Q: What does r²SCAN give for holmium(III) nitride (HoN) [No. 225]?
A: The wavenumber of the most intense infrared band is 172 cm^-1, the integrated IR intensity (strongest peak) is 4566 km/mol, the total infrared intensity is 4566 km/mol and the highest infrared-active longitudinal optical mode frequency is 534 cm^-1.

Q: What does r²SCAN give for cadmium carbodiimide (CdCN2) [No. 166]?
A: The wavenumber of the most intense infrared band is 2041 cm^-1, the integrated IR intensity (strongest peak) is 4649 km/mol, the total infrared intensity is 5564 km/mol and the highest infrared-active longitudinal optical mode frequency is 2218 cm^-1.

Q: What does r²SCAN give for Li2Si2O5 [Pbcn]?
A: The wavenumber of the most intense infrared band is 937 cm^-1, the integrated IR intensity (strongest peak) is 965 km/mol, the total infrared intensity is 5934 km/mol and the highest infrared-active longitudinal optical mode frequency is 1272 cm^-1.

Task: estimate the r²SCAN result for AgF4Rh [No. 14].
Answer: wavenumber of the most intense infrared band 527 cm^-1, integrated IR intensity (strongest peak) 414 km/mol, total infrared intensity 1254 km/mol and highest infrared-active longitudinal optical mode frequency 591 cm^-1

Task: estimate the r2SCAN+U and HSE06 result for Ag2MnO8SrV2 [No. 15].
Answer: wavenumber of the most intense infrared band 760 cm^-1, integrated IR intensity (strongest peak) 2186 km/mol, total infrared intensity 10205 km/mol and highest infrared-active longitudinal optical mode frequency 923 cm^-1

Task: estimate the r2SCAN+U and HSE06 result for NiO10P2V2 [No. 14].
Answer: wavenumber of the most intense infrared band 798 cm^-1, integrated IR intensity (strongest peak) 3524 km/mol, total infrared intensity 17598 km/mol and highest infrared-active longitudinal optical mode frequency 1239 cm^-1

Q: What does r2SCAN+rVV10 and r2SCAN give for BaSr4Te5 [I4/mmm]?
A: The wavenumber of the most intense infrared band is 112 cm^-1, the integrated IR intensity (strongest peak) is 866 km/mol, the total infrared intensity is 1545 km/mol and the highest infrared-active longitudinal optical mode frequency is 166 cm^-1.

Q: What does r²SCAN give for LuCuS2 [Pnma]?
A: The wavenumber of the most intense infrared band is 190 cm^-1, the integrated IR intensity (strongest peak) is 475 km/mol, the total infrared intensity is 1364 km/mol and the highest infrared-active longitudinal optical mode frequency is 372 cm^-1.

Q: What does r2SCAN+rVV10 and r2SCAN give for BaCuErSe3 [No. 63]?
A: The wavenumber of the most intense infrared band is 133 cm^-1, the integrated IR intensity (strongest peak) is 360 km/mol, the total infrared intensity is 1115 km/mol and the highest infrared-active longitudinal optical mode frequency is 215 cm^-1.

Q: What does r2SCAN+U and HSE06 give for FeVO4·H2O [P-1]?
A: The wavenumber of the most intense infrared band is 661 cm^-1, the integrated IR intensity (strongest peak) is 1856 km/mol, the total infrared intensity is 10812 km/mol and the highest infrared-active longitudinal optical mode frequency is 3585 cm^-1.

Task: estimate the r²SCAN result for Rb3NpO4(OH)2·3H2O [No. 15].
Answer: wavenumber of the most intense infrared band 3105 cm^-1, integrated IR intensity (strongest peak) 3572 km/mol, total infrared intensity 18649 km/mol and highest infrared-active longitudinal optical mode frequency 3653 cm^-1

Task: estimate the r2SCAN+rVV10 and r2SCAN result for YCl3 [C2/m].
Answer: wavenumber of the most intense infrared band 234 cm^-1, integrated IR intensity (strongest peak) 213 km/mol, total infrared intensity 776 km/mol and highest infrared-active longitudinal optical mode frequency 311 cm^-1